Computed values

* Sc2NiAs (space group Cmcm): r2SCAN meta-GGA cell volume per atom 19.0 Å³/atom